According to rev-vdW-DF2, Ga1 Ge1 Si2 (space group R3m) has a cell volume V (hexagonal axes, 12 atoms) of 222.5 Å³.
According to r2SCAN meta-GGA, H1 S1 Y1 (space group P-6m2) has a cell volume V (3 atoms) of 45.54 Å³.